{"formula": "Ti₃CS", "sg": "P6₃mc", "xc": "the RPA on the bulk modulus (on r2SCAN's orbitals)", "random phase approximation (RPA) bulk modulus B [GPa]": 152}
{"formula": "ordered InAs₀.₂₅P₀.₇₅", "sg": "I4̄2m", "xc": "the RPA on the bulk modulus (on r2SCAN's orbitals)", "random phase approximation (RPA) bulk modulus B [GPa]": 68}
{"formula": "Hf2Si", "sg": "Pnma", "xc": "the RPA on the bulk modulus (on r2SCAN's orbitals)", "random phase approximation (RPA) bulk modulus B [GPa]": 140}
{"formula": "zirconium titanium nitride Zr₅TiN₆", "sg": "C2/m", "xc": "the RPA on the bulk modulus (on r2SCAN's orbitals)", "random phase approximation (RPA) bulk modulus B [GPa]": 264}